Crystal; Symmetry; Theory; Remark; Result
Zr2Nb6Mn9Be2; P-6m2, No. 187; DFT-r2SCAN; -; "cell volume 288.8 Å³; number of atoms in the cell 19"
Ca2NiPd4As3; P-4m2; DFT-r2SCAN; -; unit cell volume (Z = 1) 183.5 Å³
CaMgCrO4; Fmm2; DFT-PBEsol; not the ground state; "cell volume V (28 atoms) 304.7 Å³; volume per atom 10.88 Å³"
YNiIn; Pnma, No. 62; DFT-r2SCAN; -; "unit cell volume 242.0 Å³; number of formula units Z 4"
Pb2ZrSnS6; Cm, No. 8; DFT-PBEsol; -; unit cell volume (20 atoms) 531.2 Å³
NbMo7; C2/m; MACE-MPA-0 (machine-learned potential); -; "cell volume 256.0 Å³; number of formula units Z 2"
Zn4P6N12Se; I-43m, No. 217; DFT-r2SCAN; -; "unit cell volume 556.6 Å³; number of atoms in the cell 46"
yttrium sesquiselenide; P-3m1, No. 164; CHGNet 0.3.0 (machine-learned potential); -; "unit cell volume (5 atoms) 133.2 Å³; volume per atom 26.65 Å³"